Formula, Symmetry, Method, Heat of formation [eV/atom]
BaSrAu2In2, P-3m1, DFT (r2SCAN), -0.68
AgAuAl, Cmcm, DFT (r2SCAN), -0.22